Calculated properties

Calculations on Ag4Cu5O10 (P-1, triclinic) with r2SCAN yield a shear modulus of 18 GPa and a Young's modulus of 50 GPa. With r2SCAN, we obtain for Zr2AgGa2 (C2/m, monoclinic) a states at the Fermi level of 0.42 per eV per atom. With r2SCAN+U, we obtain for CaCr(CO3)2 (P-1, triclinic) an elastic constant (C45) of 0.3 GPa, an elastic constant (C46) of -2.6 GPa and an elastic constant (C56) of -27.9 GPa. Calculations on Sr2GeBr6 (P21/c) with r2SCAN+rVV10 shifted to the HSE06 gap yield an onset of direct absorption at 1 per μm of 4.19 eV, a calculated onset above band gap of 0.16 eV, an onset of direct absorption at 10 per μm of 4.33 eV, a direct absorption at 589 nm of 0.00 per μm and an efficiency of an ideal solar cell 0.5 μm thick by direct absorption of 0.0 %. With r2SCAN, we obtain for La4NiPt3 (Pmm2, orthorhombic) a nearest neighbours (Ni–Pt) of 2.89 Å and a nearest neighbours (La–Pt) of 3.02 Å. Calculations on Si(Mg) in clinoenstatite (magnesium metasilicate) (P21/c, monoclinic) (atomic position 4e: 0.24, 0.01, 0.46) with DD-RSH-CAM (remark: further charges may be stable) yield a transition level above valence band (+2/+1) of 6.02 eV, a transition level below conduction band (+2/+1) of 3.30 eV, a transition level above valence band (+1/0) of 6.30 eV and a transition level below conduction band (+1/0) of 3.01 eV. Calculations on BaAgAlF6 (P312) with r2SCAN yield an energy above hull of 62 meV/atom, a cohesive energy of 4.89 eV/atom and a density of 4.39 g/cm³. Calculations on neutral Vac(Br) (2-fold site) in KBr3 (potassium tribromide) (R-3m, rhombohedral) (32-atom host supercell, Br-rich regime) with LDA (remark: doubtful: it includes the strain energy of another functional's geometry) yield a defect formation energy of 1.88 eV. With r2SCAN+rVV10, we obtain for Pb8SSe6Te (Cmmm, orthorhombic) (remark: doubtful: it includes the strain energy of another functional's geometry) an energy of formation of -0.65 eV/atom. Calculations on BaPdP (P63/mmc) with PBEsol yield a lowest optical phonon at the zone centre (negative if imaginary) of 64.74 cm⁻¹. Calculations on HfMnFe2Co4 (P4/mmm, tetragonal) with r2SCAN yield a net moment of 1.87 μB/atom. Calculations on TmCo2Si2 (I4/mmm) with r2SCAN yield an interband ε2 (3 eV) of 13 and an interband ε2 (5 eV) of 7.0. Calculations on damiaoite (PtIn2) (biaxially strained by -2.4% in the (111) plane) with PET-OMAD-S (machine-learned potential) (remark: without LO-TO splitting) yield a top optical phonon of 147 cm-1. With r2SCAN, we obtain for RhIn3 (Pnma) (at 4 GPa) a density of states within about 0.4 eV of the Fermi level of 0.376 states/eV per atom and an enthalpy relative to the P42/mnm structure of -13.45 meV/atom. With HSE06, we obtain for CsRbCd2P2 (P4mm, tetragonal) a lowest optical phonon at the zone centre (negative if imaginary) of 59.71 cm⁻¹. With r2SCAN, we obtain for CuSe3Br (Pmna, orthorhombic) a nearest neighbours (Cu–Se) of 2.36 Å, a nearest neighbours (Se–Se) of 2.36 Å and a nearest neighbours (Cu–Br) of 2.50 Å.